Q: What does r²SCAN+U give for wolframite-type MnO$_{4}$Re?
A: The effective hole mass parallel to b is 1.8 m_0, the hole mass 17° off [10−1] is 2.0 m_0 and the hole mass 21° off [101] is 6.6 m_0.

Q: What does r2SCAN meta-GGA give for monoclinic Ba$_{4}$LiO$_{12}$Pu$_{3}$ (space group C2/m)?
A: The effective mass of holes at 5° to the a-axis is 1.5 m_0, the effective hole mass along a direction tilted 5° from the normal to the a–b plane is 6.2 m_0 and the effective hole mass parallel to b is 8.3 m_0.

Q: What does r²SCAN+rVV10 give for orthorhombic La$_{2}$S$_{4}$Zn (space group Pnma)?
A: The m$_{h}$* along c is 1.2 m_0, the a-axis hole mass m$_{h}$,a is 2.5 m_0 and the effective hole mass parallel to b is 3.4 m_0.

Q: What does r²SCAN+rVV10 give for LuInBr6 (space group C2)?
A: The hole mass 8° off [101] is 0.93 m_0, the hole mass 8° off [10−1] is 3.5 m_0 and the effective hole mass parallel to b is 6.4 m_0.

Task: estimate the r2SCAN meta-GGA result for monoclinic NaO$_{5}$PaTi (space group C2/c).
Answer: m$_{h}$* along c 0.89 m_0 and effective hole mass parallel to b 12 m_0

Q: What does r2SCAN meta-GGA give for monoclinic InKO$_{7}$P$_{2}$ (space group P2$_{1}$/c)?
A: The hole effective mass at 2 degrees from the crystallographic c direction is 2.9 m_0 and the effective hole mass parallel to b is 4.2 m_0.

Task: estimate the r²SCAN+U result for TlWF6 (space group P-1).
Answer: hole mass 20° off [011] 6.7 m_0, hole mass 22° off [11−1] 16 m_0 and hole mass 12° off [1−11] 28 m_0

Task: estimate the r2SCAN meta-GGA result for orthorhombic Cl$_{3}$La$_{2}$O$_{4}$Ta (space group Pmmn).
Answer: a-axis hole mass m$_{h}$,a 2.0 m_0

Q: What does r²SCAN+rVV10 give for monoclinic Er$_{2}$S$_{6}$Tl$_{3}$Y (space group C2/m)?
A: The out-of-plane hole effective mass (⊥ ab) is 0.20 m_0, the effective hole mass parallel to b is 0.62 m_0 and the a-axis hole mass m$_{h}$,a is 0.63 m_0.

Q: What does r2SCAN meta-GGA give for triclinic Ag$_{4}$CaF$_{6}$ (space group P1)?
A: The hole mass 12° off [10−1] is 3.5 m_0, the hole mass 27° off [101] is 26 m_0 and the m$_{h}$* (5° from b*) is 45 m_0.

Task: estimate the r²SCAN+rVV10 result for PbTmInBr6 (space group P-31c).
Answer: hole eff. mass (ab plane) 1.2 m_0 and m$_{h}$* along c 24 m_0

Task: estimate the r²SCAN+rVV10 result for SnGeS3 (space group P21/c).
Answer: effective hole mass parallel to b 0.36 m_0, hole effective mass at 2 degrees from the crystallographic c direction 1.2 m_0 and effective mass of holes at 2° to the bc-plane normal 1.6 m_0

Q: What does r²SCAN+rVV10 give for triclinic Br$_{8}$H$_{2}$OsRb (space group P-1)?
A: The hole effective mass m$_{h}$* at 14° from [010] is 5.0 m_0, the effective mass of holes at 20° to the bc-plane normal is 8.0 m_0 and the effective hole mass along a direction tilted 19° from the normal to the a–b plane is 14 m_0.

Task: estimate the r²SCAN+rVV10 result for monoclinic C$_{8}$H$_{8}$Br$_{2}$O$_{6}$ (space group P2$_{1}$/c).
Answer: effective hole mass parallel to b 3.6 m_0 and m$_{h}$* along c 6.8 m_0

Q: What does r²SCAN+rVV10 give for C5H18B9N (space group P-1)?
A: The hole mass 13° off [1−1−1] is 4.8 m_0 and the hole mass 19° off [1−11] is 10 m_0.

Q: What does r²SCAN+rVV10 give for triclinic O$_{7}$P$_{4}$Se (space group P-1)?
A: The hole mass 19° off [110] is 2.3 m_0, the hole mass 5° off [1−1−1] is 4.8 m_0 and the hole mass 10° off [1−11] is 8.7 m_0.

Task: estimate the r²SCAN+U+rVV10 result for pyrochroite Mn(OH)2 (space group P-3m1).
Answer: hole eff. mass (ab plane) 11 m_0 and m$_{h}$* along c 31 m_0

Task: estimate the r2SCAN meta-GGA result for tetragonal AlLaO$_{3}$ (space group I4/mcm).
Answer: hole eff. mass (ab plane) 1.6 m_0 and m$_{h}$* along c 2.1 m_0

Task: estimate the r²SCAN+rVV10 result for tetragonal BaKNpS$_{4}$ (space group I4mm).
Answer: hole eff. mass (ab plane) 2.9 m_0 and m$_{h}$* along c 20 m_0

Task: estimate the r2SCAN meta-GGA result for tetragonal N$_{2}$PaPuSe (space group I4mm).
Answer: hole eff. mass (ab plane) 18 m_0 and m$_{h}$* along c 28 m_0

Q: What does r²SCAN+U give for monoclinic F$_{5}$MnYb (space group C2/c)?
A: The m$_{h}$* along c is 2.1 m_0, the m$_{h}$* normal to the bc plane is 7.5 m_0 and the effective hole mass parallel to b is 12 m_0.

Task: estimate the r²SCAN+rVV10 result for rhombohedral Cl$_{6}$Na$_{2}$Zr (space group R-3).
Answer: hole eff. mass (ab plane) 3.8 m_0 and m$_{h}$* along c 0.84 m_0

Q: What does r²SCAN+rVV10 give for monoclinic AlSe$_{3}$Y (space group Pm)?
A: The effective hole mass along a direction tilted 3° from the normal to the a–b plane is 0.32 m_0, the effective hole mass parallel to b is 1.6 m_0 and the effective mass of holes at 3° to the a-axis is 3.5 m_0.

Task: estimate the r2SCAN meta-GGA result for trigonal O$_{8}$PmRbSe$_{2}$ (space group P-3).
Answer: hole eff. mass (ab plane) 7.4 m_0 and m$_{h}$* along c 7.4 m_0